ThSi2-type barium digermanide was studied in r²SCAN, from the Fermi surface, where its mean plasma frequency equals 2.73 eV. orthorhombic dinickel silicide was studied in r²SCAN, from the Fermi surface, where its mean plasma frequency equals 4.38 eV. Measurements on it find a plasma energy of 2.4 eV (optical). Within r²SCAN+rVV10, from the Fermi surface, LaCCl [C2/m, #12] is found to have a mean plasma frequency of 3.43 eV. Within r²SCAN, from the Fermi surface, CrAl$_3$ [I4/mmm, #139] is found to have a mean plasma frequency of 4.36 eV. Au$_2$Cd$_3$In [P3m1, #156] was studied in r²SCAN, from the Fermi surface, where its mean plasma frequency equals 7.92 eV. Ba$_2$Hg$_3$S$_2$ [P4/nmm, #129] was studied in r²SCAN, from the Fermi surface, where its mean plasma frequency equals 2.03 eV. Within r²SCAN, from the Fermi surface, FeB-type hafnium monosilicide is found to have a mean plasma frequency of 2.94 eV. BaPtSi [P2$_1$3, #198] was studied in r²SCAN, from the Fermi surface, where its mean plasma frequency equals 2.49 eV. Within r²SCAN, from the Fermi surface, NiZnAl$_4$ [I4$_1$/amd, #141] is found to have a mean plasma frequency of 6.76 eV.